Calculated properties

compound; functional; conventional cell volume [Å³]; number of formula units Z
rutile zinc fluoride; PET-MAD (a learned potential that was trained on r²SCAN), at its own relaxed structure and not DFT's; 69.18; 2